Simulation summary

With r2SCAN, we obtain for the Mg-Ni-Cu compound MgNiCu [Imma] a volume of the conventional unit cell of 160.6 Å³ and a number of formula units Z of 4.